Computed values

- zinc-blende beryllium sulphide, carriers: holes: PBEsol, with the gap widened to HSE06's electronic permittivity with the gap widened to HSE06's 4.8, static permittivity with the gap widened to HSE06's 6.8
- CuAu-ordered copper gallium disulfide (P-4m2, no. 115), carriers: electrons: PBEsol, with the gap widened to HSE06's electronic permittivity with the gap widened to HSE06's 6.9, static permittivity with the gap widened to HSE06's 9.5
- inverse perovskite lithium barium hydride, carriers: holes: PBEsol, with the gap widened to HSE06's electronic permittivity with the gap widened to HSE06's 4.5, static permittivity with the gap widened to HSE06's 14.0